First-principles data

When Cs₂Sr₂AsP (P4mm) is calculated with DFT-r2SCAN, the r²SCAN bandgap excluding SOC is 1.64 eV.
We ran DFT-r2SCAN on NaPbBrF₂ (P4mm) and found that its r²SCAN bandgap excluding SOC is 3.78 eV.
We ran DFT-r2SCAN on C₂₁H₁₆O₂S (P1) and found that its r²SCAN bandgap excluding SOC is 3.19 eV.
We ran DFT-r2SCAN on K3NaOsO6 (R-3c) and found that its r²SCAN bandgap excluding SOC is 1.72 eV.
When MgGa₂Te₄ (P-42m) is calculated with DFT-r2SCAN, the r²SCAN bandgap excluding SOC is 1.09 eV.
We ran DFT-r2SCAN on K₃PtIn₃O₈ (R-3m) and found that its r²SCAN bandgap excluding SOC is 2.49 eV.
When CaZnOSe (Pca2₁) is calculated with DFT-r2SCAN, the r²SCAN bandgap excluding SOC is 2.52 eV.
We ran DFT-r2SCAN on NaBiCd2O4 (I-4m2) and found that its r²SCAN bandgap excluding SOC is 1.05 eV.
When Ge3Sb2O9 (P63/m) is calculated with DFT-r2SCAN, the r²SCAN bandgap excluding SOC is 3.65 eV.
When Ba₆Sc₂Al₄O₁₅ (P2/c) is calculated with DFT-r2SCAN, the r²SCAN bandgap excluding SOC is 4.37 eV.
We ran DFT-r2SCAN on InRhCl₆ (C2) and found that its r²SCAN bandgap excluding SOC is 2.12 eV.
When YGaTe₃ (Ama2) is calculated with DFT-r2SCAN, the r²SCAN bandgap excluding SOC is 0.68 eV.
We ran DFT-r2SCAN on NaNiPS₄ (I4/mcm) and found that its r²SCAN bandgap excluding SOC is 1.01 eV.
When C₁₅H₁₁NO₂ (P-1) is calculated with DFT-r2SCAN, the r²SCAN bandgap excluding SOC is 2.75 eV.
When Li2SrTiO4 (P3121) is calculated with DFT-r2SCAN, the r²SCAN bandgap excluding SOC is 4.87 eV.
Experiment gives CuInS2 (phase not stated) a band gap of 1.55 eV (single crystal, 4.2 K, free exciton A energy plus exciton binding energy, photoluminescence). When CuAu-type copper indium sulfide is calculated with DFT-r2SCAN, the r²SCAN bandgap excluding SOC is 0.32 eV.
When Ba4SiP4 (P-43n) is calculated with DFT-r2SCAN, the r²SCAN bandgap excluding SOC is 1.35 eV.
When BaCa(HPO₄)₂ (P2₁/c) is calculated with DFT-r2SCAN, the r²SCAN bandgap excluding SOC is 6.21 eV.
We ran DFT-r2SCAN on BaB2Te2S6 (P-1) and found that its r²SCAN bandgap excluding SOC is 0.82 eV.
We ran DFT-r2SCAN on GaC₄N₂H₄Cl₃ (C2/c) and found that its r²SCAN bandgap excluding SOC is 3.49 eV.
We ran DFT-r2SCAN on Tl(HF)₂(AsF₆)F₂ (P2₁/c) and found that its r²SCAN bandgap excluding SOC is 2.82 eV.
We ran DFT-r2SCAN on C₉H₂₀Cl₄N₄O₂Si (P2₁) and found that its r²SCAN bandgap excluding SOC is 3.96 eV.
We ran DFT-r2SCAN on NaLiBa₂H₆ (Fm-3m) and found that its r²SCAN bandgap excluding SOC is 2.76 eV.
When KLaP4O12 (P21) is calculated with DFT-r2SCAN, the r²SCAN bandgap excluding SOC is 5.90 eV.